| formula | symmetry | case | functional | largest local spin magnetic moment μ_spin [μ_B] | max. abs. orbital moment on a single atom [μ_B] |
|---|---|---|---|---|---|
| trigonal BaFeSbO6 | No. 149 | FM state | PBEsol+SOC | 2.272 | 0.002 |